formula & symmetry & case & functional & remark & result \\
\hline
P-3m1 NiTe2(0001) on Fd-3m SrPd2(111) & - & - & r2SCAN+rVV10 & - & W$_{sep}$ 1.54 J m⁻²; shortest film–substrate distance 2.50 Å; contact potential difference Φ(NiTe$_{2}$) − Φ(SrPd$_{2}$) 1.77 eV \\
La-W compound La$_{2}$W & I4/mmm, No. 139 & - & GGA-PBEsol & without LO-TO splitting & highest phonon wavenumber at q = 0 (without LO–TO splitting) 139 cm⁻¹ \\
ordered MgSn$_{0.5}$Si$_{0.5}$N$_{2}$ & I$\bar{4}$2m, No. 121 & Si_Sn + Sn_Si antisite pair, charge: 0 & r²SCAN & - & formation energy of a close antisite pair 0.80 eV \\
Pd$_{4}$Zr$_{3}$Sb$_{2}$As$_{2}$ & I$\bar{4}$2m, No. 121 & - & PBEsol+DMFT & - & long-time d-shell moment in the paramagnet (maximum over sites) 0.000 μB; maximum instantaneous local moment of a d shell 0.806 μB \\